First-principles data

formula; symmetry; theory; band gap of the bands used, in HSE06 with spin-orbit coupling [eV]
AuS₂Sc; R3̄m; r²SCAN's bands fitted to HSE06's (with spin-orbit coupling); 2.06
Se₂Te; C2; r²SCAN's bands fitted to HSE06's (with spin-orbit coupling); 1.05